Within r2SCAN+rVV10 shifted to the HSE06 gap, Rb2LiRhBr6 (P-3m1) is found to have a photon energy at which the direct absorption coefficient reaches 1 μm⁻¹ of 3.07 eV, a computed energy difference ΔE (absorption onset minus band gap) of 0.24 eV, a photon energy at which the direct absorption coefficient reaches 10 μm⁻¹ of 3.75 eV, a direct optical absorption coefficient α at λ = 589 nm of 0.00 per μm and a maximum theoretical PV efficiency for a 0.5-micrometer-thick absorber (direct absorption only) of 3.9 %.

Within r2SCAN+U and HSE06, VS3O9 (Cc) is found to have an elastic modulus c46 of -5.6 GPa.

Mg4Pt2PdIn (R-3m, rhombohedral) was studied in SOGGA11, where its average DOS within approximately ±0.2 eV of the Fermi level equals 0.283 states/eV per atom.

YIrIn4 (Pmma, orthorhombic) was studied in r2SCAN, where its density of states at the Fermi level with spin-orbit coupling equals 0.33 per eV per atom.